gupeiite (Fe$_3$Si) by vdW-DF2 -> total spin moment 4.98 μB per formula unit
Ni$_3$NbP$_3$ (Pnma) by r2SCAN+rVV10 -> total spin moment 0.00 μB per formula unit
CrV$_2$Ti (Immm) by r2SCAN -> total spin moment 0.00 μB per formula unit
LaSr$_3$SbTe$_3$ (P4/mmm) by r2SCAN+rVV10 -> total spin moment 0.00 μB per formula unit
Ga$_2$Co$_2$Fe$_2$NbTa (P$\bar{4}$m2) by WC (remark: another spin order may be lower) -> total spin moment 2.00 μB per formula unit
Na2Zn3O2Se2 (C2/c) by r2SCAN -> total spin moment 0.00 μB per formula unit
MnZr$_3$O (Pm$\bar{3}$m) by rSCAN (remark: another spin order may be lower) -> total spin moment 2.79 μB per formula unit
FeRuBa$_2$Se$_6$ (Fm$\bar{3}$m) by WC (remark: another spin order may be lower) -> total spin moment 4.85 μB per formula unit